With DFT (PBEsol), we obtain for InNa$_{2}$CsCl$_{6}$ (space group R3) a lowest optical phonon at the zone centre (negative if imaginary) of 27.87 cm⁻¹, a mean electronic relative permittivity of 2.800, a long-wavelength refractive index (mean over directions) of 1.673 and a birefringence (extraordinary less ordinary index) of -0.009.
Calculations on SrMg4Ir (space group Pmma) with r2SCAN meta-GGA yield a mean Bader basin volume (Sr) of 23.3 Å³, a mean Bader basin volume (Mg) of 15.8 Å³ and a mean Bader basin volume (Ir) of 59.9 Å³.
With HSE06+SOC, we obtain for p-type conduction in CrY$_{2}$N$_{4}$ (space group P2$_{1}$/m) a Seebeck coefficient at 600 K (doping 1e+18 per cm³) of 684 μV/K, a Seebeck coefficient at 600 K (doping 1e+19 per cm³) of 486 μV/K, a Seebeck coefficient at 600 K (doping 1e+20 per cm³) of 288 μV/K and a Seebeck coefficient at 600 K (doping 1e+21 per cm³) of 100 μV/K.
Calculations on AgMgVO4 (space group I-4) with r2SCAN shifted to the HSE06 gap yield a refractive index at long wavelengths of 1.88, an electronic permittivity of 3.54, a refractive index at 589 nm of 1.94, a birefringence at long wavelengths of 0.030, a birefringence at 589 nm of 0.038 and a Abbe number of 22.
Calculations on ordered Ba$_{0.8}$Sr$_{0.2}$Mg (space group P4/mmm) with r2SCAN meta-GGA yield a wavelength (dip in reflectance) of 720 nm and a reflectance (dip in reflectance) of 47 %.
With r2SCAN-L, we obtain for Fe$_{6}$SiGe$_{2}$ (space group P31m) a density of states within about 0.4 eV of the Fermi level of 0.578 states/eV per atom, a spin polarisation near the Fermi level of -64.67 % and a largest spin moment on one atom of 2.445 μB.
Calculations on BAl$_{3}$N$_{2}$As$_{2}$ (space group Cm) with DFT (PBEsol) yield a lowest optical phonon at the zone centre (negative if imaginary) of 87.16 cm⁻¹.
With r2SCAN meta-GGA, we obtain for Y3Rh2Sn3 (space group Cmcm) an interband ε2 (3 eV) of 11 and an interband ε2 (5 eV) of 8.0.
With r2SCAN+rVV10, we obtain for ZnSe(110) [F-43m] on a Ba$_{3}$V$_{2}$O$_{8}$(01-12) [R-3m] substrate a work of separation of 0.853 J/m², a shortest distance across of 2.02 Å and an interface dipole of 1.97 eV.
With r2SCAN meta-GGA, we obtain for Ga$_{5}$CuPtBa (space group Imm2) a formation energy of -0.49 eV per atom.
Calculations on ULiNaF$_{6}$ (space group P4$_{2}$nm) with r2SCAN+U yield a magnetisation of 0.18 T.
With r2SCAN meta-GGA, we obtain for HfLaN$_{2}$ (space group R-3m) a states at the Fermi level of 0.27 per eV per atom.
Calculations on Ga$_{2}$SSe$_{2}$(010) surface (space group Cm) (5.6 Å thick film) with HSE06 hybrid DFT yield a calculated band gap of 2.72 eV.
Calculations on the complex formed by a missing O atom and a missing Ga atom (VO–VGa) in β-gallium oxide with r2SCAN meta-GGA (remark: v_Ga–v_O can rearrange into a lower defect; at or just beyond a band edge in HSE06) yield a transition level above valence band (-1/-3) of 3.22 eV.
Calculations on TaN(10-11) [P-6m2] on a CaGeN$_{2}$(110) [I-42d] substrate with r2SCAN+rVV10 (remark: this method failed a lab check: work of separation) yield a work of separation of 3.57 J/m².
With r2SCAN meta-GGA, we obtain for PdBaO$_{3}$ (space group P6$_{3}$mc) (under uniaxial strain of -1.2% in the [11-20] direction) a calculated band gap of 1.92 eV.
With r2SCAN meta-GGA, we obtain for Al$_{3}$Ti$_{2}$Hf$_{4}$C$_{3}$ (space group C2/c) a resistivity times mean free path along worst axis of 63.1 ×10⁻¹⁶ Ω m².
With r2SCAN+rVV10, we obtain for Ga$_{2}$Te$_{2}$Se (space group Cc) an electron density of states mass of 0.18 m_e, an effective density of conduction states at 300 K of 1.9e+18 per cm³, a distance to the next conduction band of 0.30 eV, a hole mass of 0.53 m_e, a hole density of states mass of 0.97 m_e and an effective density of valence states at 300 K of 2.4e+19 per cm³.
With r2SCAN+U, we obtain for USrTl$_{2}$Br$_{8}$ (space group P-1) a hole mass (at 5° from [01−1]) of 3.6 m_e, a hole mass (at 21° from [1−1−1]) of 6.9 m_e and a hole mass (at 18° from [110]) of 13 m_e.
Calculations on Ca2HgO2Cl2 (space group C2/m) with r2SCAN meta-GGA yield an elastic constant (C44) of 29.4 GPa, an elastic constant (C55) of 14.1 GPa, an elastic constant (C66) of 9.9 GPa, an elastic constant (C15) of -17.4 GPa, an elastic constant (C25) of -1.2 GPa and an elastic constant (C35) of -8.4 GPa.
With r2SCAN meta-GGA, we obtain for Bi$_{2}$DyO$_{4}$Cl (space group P4/mmm) (absolute temperature 600 K) a lattice thermal conductivity within one 100 nm grain (a) of 3.8 W/(m K), a lattice thermal conductivity within one 100 nm grain (b) of 3.8 W/(m K) and a lattice thermal conductivity within one 100 nm grain (c) of 0.59 W/(m K).
Calculations on ordered Sc$_{0.5}$Ga$_{0.25}$Al$_{0.25}$N (space group I-4) with r2SCAN meta-GGA yield a hole mass (harmonic mean over directions) of 2.647 m_e.
With r2SCAN meta-GGA, we obtain for YNbNi2Sn2 (space group Pmn21) a nearest neighbours (Nb–Ni) of 2.42 Å, a nearest neighbours (Ni–Sn) of 2.53 Å and a nearest neighbours (Y–Ni) of 2.72 Å.
With r2SCAN+SOC, we obtain for Hf$_{2}$ON$_{2}$ (space group P1) a valence spin splitting of 33 meV, a valence spin splitting coefficient α of 0.25 eV Å, a conduction spin splitting of 0.00 meV and a conduction spin splitting coefficient α of 0.06 eV Å.
With r2SCAN meta-GGA, we obtain for SnAg$_{6}$Sb (space group Pmm2) a mean Bader basin volume (Ag) of 18.1 Å³, a mean Bader basin volume (Sn) of 21.1 Å³ and a mean Bader basin volume (Sb) of 23.3 Å³.
With r2SCAN meta-GGA, we obtain for spinel hafnium(IV) nitride (absolute temperature 600 K) a cubic forces at classical thermal displacements percent of harmonic of 18, a four phonon percent of heat carrying phonons scattering of 10 and a tunnelling percent of conductivity of 12.
Calculations on pseudowollastonite-type strontium germanate with r2SCAN, without spin-orbit coupling, over all directions yield a mean electron effective mass of 0.46 electron masses.
With r2SCAN and r2SCAN+rVV10, we obtain for In$_{3}$ZnAsSe$_{4}$ (space group P1) an electronic permittivity of 7.58, an ionic permittivity of 3.34, a refractive index of 2.75, a birefringence of 0.034, a reflectance below the gap of 0.218 and an electronic polarisability of 40.3 Å³ per formula unit.
With r2SCAN meta-GGA, we obtain for the (100) surface of LaRuBN (space group P4/nmm) (ending in LaRuBN over LaRuBN) a surface energy of 1.84 J/m².
Calculations on Ba2BeP2 (space group Ibam) (at 300 K) with r2SCAN+rVV10 yield a lattice thermal conductivity of 3.2 W/(m K), an isotopically pure lattice thermal conductivity of 3.2 W/(m K), a lattice thermal conductivity in 100 nm grains of 2.2 W/(m K), a lattice thermal diffusivity of 2.2 mm²/s, an isochoric heat capacity of 1.42 MJ/(m³ K) and a heat capacity weighted anharmonic linewidth percent of frequency of 2.0.
Calculations on p-type conduction in PtAsP (space group P2$_{1}$3) with r2SCAN+SOC (remark: The undoped crystal's own electrons and holes change the coefficient by 10 μV/K or more up to 10¹⁸ per cm³ at 900 K, and the second set's often at heavier doping and lower temperature too. Those values hang on the gap, and on giving electrons and holes the same relaxation time. r2SCAN usually makes a gap too narrow. HSE06 gives these bands a gap of 1.10 eV) yield a Seebeck coefficient at 300 K (doping 1e+18 per cm³) of 503 μV/K, a Seebeck coefficient at 300 K (doping 1e+19 per cm³) of 310 μV/K, a Seebeck coefficient at 300 K (doping 1e+20 per cm³) of 147 μV/K and a Seebeck coefficient at 300 K (doping 1e+21 per cm³) of 41 μV/K.
Calculations on a Mg atom occupying a Cu lattice site (MgCu) in kesterite-type copper zinc germanium sulfide (growth environment most conducive to this defect, lattice site 2c (0, 0.5, 0.25)) with r2SCAN with HSE06 band edges (remark: further charges may be stable) yield a formation energy with Fermi level at valence band top (charge +1) of -0.17 eV.